Cu2HgO4 in I41/a, at 300 K by DFT (r2SCAN) => median mean free path of heat carriers 40 nm, median heat-carrier speed 2.2 km s⁻¹, median heat-carrier lifetime 16 ps
MnAg4Ge2S7 in Cc, at a temperature of 300 K by DFT (r2SCAN) => median mean free path of heat carriers 21 nm, median heat-carrier speed 1.5 km s⁻¹, median heat-carrier lifetime 10 ps
clinopyroxene ScNaGe2O6, at a temperature of 600 K by DFT (r2SCAN) => median mean free path of heat carriers 3.9 nm, median heat-carrier speed 3.0 km s⁻¹, median heat-carrier lifetime 1.3 ps
YInB2O6 in R-3, at a temperature of 300 K by DFT (r2SCAN) => median mean free path of heat carriers 45 nm, median heat-carrier speed 3.4 km s⁻¹, median heat-carrier lifetime 10 ps
CoCaN in P4_2/mmc, at a temperature of 600 K by DFT (r2SCAN) => median mean free path of heat carriers 11 nm, median heat-carrier speed 3.8 km s⁻¹, median heat-carrier lifetime 3.1 ps
NbAg3S4 in P-43m, at a temperature of 300 K by r2SCAN+rVV10 => median mean free path of heat carriers 72 nm, median heat-carrier speed 1.5 km s⁻¹, median heat-carrier lifetime 37 ps
Ca2SrSbN in P4/mmm, at a temperature of 600 K by DFT (r2SCAN) => median mean free path of heat carriers 3.3 nm, median heat-carrier speed 2.7 km s⁻¹, median heat-carrier lifetime 1.9 ps
Rb2YBiSe4 in P2/m, at 300 K by r2SCAN+rVV10 => median mean free path of heat carriers 17 nm, median heat-carrier speed 1.7 km s⁻¹, median heat-carrier lifetime 9.4 ps
In2Ir4EuGe4 in I-42m, at a temperature of 600 K by DFT (r2SCAN) => median mean free path of heat carriers 27 nm, median heat-carrier speed 2.4 km s⁻¹, median heat-carrier lifetime 9.2 ps
VCoO4 in C2/m, at a temperature of 600 K by r2SCAN+U => median mean free path of heat carriers 26 nm, median heat-carrier speed 4.0 km s⁻¹, median heat-carrier lifetime 5.3 ps
K2PtCl6-type TiRb2Cl6, at a temperature of 300 K by r2SCAN+rVV10 => median mean free path of heat carriers 6.7 nm, median heat-carrier speed 1.8 km s⁻¹, median heat-carrier lifetime 3.3 ps
fcc Pt, at a temperature of 600 K by DFT (r2SCAN) => median mean free path of heat carriers 3.6 nm, median heat-carrier speed 1.9 km s⁻¹, median heat-carrier lifetime 1.6 ps
GaMgF5 in C222_1, at a temperature of 600 K by DFT (r2SCAN) => median mean free path of heat carriers 15 nm, median heat-carrier speed 3.1 km s⁻¹, median heat-carrier lifetime 4.1 ps
EuHCl in P4/nmm, at a temperature of 600 K by DFT (r2SCAN) => median mean free path of heat carriers 6.9 nm, median heat-carrier speed 1.9 km s⁻¹, median heat-carrier lifetime 3.6 ps
Sr6YGaB6O18 in R-3, at a temperature of 300 K by DFT (r2SCAN) => median mean free path of heat carriers 23 nm, median heat-carrier speed 3.0 km s⁻¹, median heat-carrier lifetime 6.1 ps
Ni2P5O15 in P2/c, at 600 K by r2SCAN+U => median mean free path of heat carriers 3.7 nm, median heat-carrier speed 2.5 km s⁻¹, median heat-carrier lifetime 1.6 ps
SrMnS2O8 in R-3, at a temperature of 300 K by r2SCAN+U => median mean free path of heat carriers 5.9 nm, median heat-carrier speed 2.5 km s⁻¹, median heat-carrier lifetime 2.1 ps
La2OSeF2 in R-3m, at a temperature of 600 K by DFT (r2SCAN) => median mean free path of heat carriers 7.8 nm, median heat-carrier speed 2.4 km s⁻¹, median heat-carrier lifetime 3.3 ps
CrPtSbO6 in P4_2nm, at a temperature of 600 K by r2SCAN+U => median mean free path of heat carriers 47 nm, median heat-carrier speed 3.6 km s⁻¹, median heat-carrier lifetime 11 ps
LaBa2AsO6 in Fm-3m, at a temperature of 600 K by DFT (r2SCAN) => median mean free path of heat carriers 3.0 nm, median heat-carrier speed 2.6 km s⁻¹, median heat-carrier lifetime 1.7 ps
SnBe2GeAs4 in I-4, at a temperature of 600 K by DFT (r2SCAN) => median mean free path of heat carriers 120 nm, median heat-carrier speed 2.6 km s⁻¹, median heat-carrier lifetime 41 ps
AlBaF5 in P2_12_12_1, at a temperature of 600 K by DFT (r2SCAN) => median mean free path of heat carriers 4.7 nm, median heat-carrier speed 2.2 km s⁻¹, median heat-carrier lifetime 1.9 ps
BaCr2S4 in Pmmn, at 300 K by DFT (r2SCAN) => median mean free path of heat carriers 25 nm, median heat-carrier speed 2.8 km s⁻¹, median heat-carrier lifetime 9.7 ps
Ni2La2O5 in C2/c, at a temperature of 300 K by r2SCAN+U => median mean free path of heat carriers 20 nm, median heat-carrier speed 2.7 km s⁻¹, median heat-carrier lifetime 6.4 ps